Simulation summary

With r²SCAN+U shifted to the HSE06 gap, we obtain for Ti₂OF₅ in P3₂21 a refractive index at long wavelengths of 2.09, an electronic permittivity of 4.35, a refractive index at 589 nm of 1.89, a birefringence at long wavelengths of 0.063, a birefringence at 589 nm of 0.239 and an onset of direct absorption at 1 per μm of 1.60 eV.

Calculations on Ra₃In₂UO₉ in P-3m1 with r²SCAN shifted to the HSE06 gap yield a refractive index at long wavelengths of 2.03, an electronic permittivity of 4.14, a refractive index at 589 nm of 2.08, a birefringence at long wavelengths of 0.013, a birefringence at 589 nm of 0.015 and a Abbe number of 29.

With r²SCAN+U+rVV10 shifted to the HSE06 gap, we obtain for CsMnTiBr6 in C2 a refractive index at long wavelengths of 1.80, an electronic permittivity of 3.23, a refractive index at 589 nm of 1.85, a birefringence at long wavelengths of 0.027, a birefringence at 589 nm of 0.040 and an onset of direct absorption at 1 per μm of 2.87 eV.

Calculations on RaEu₂PdO₅ in P4/mbm with r²SCAN shifted to the HSE06 gap yield a refractive index at long wavelengths of 2.55, an electronic permittivity of 6.53, a refractive index at 589 nm of 3.26, a birefringence at long wavelengths of 0.111, a birefringence at 589 nm of 0.268 and an onset of direct absorption at 1 per μm of 2.32 eV.